First-principles data

Cs2RbK(O2)2 in C2, gap: HSE06, wavelength: 589, thickness: 500 / an independent-particle absorption spectrum (r²SCAN, shifted to HSE06's gap) / Abbe number Vd: 25.6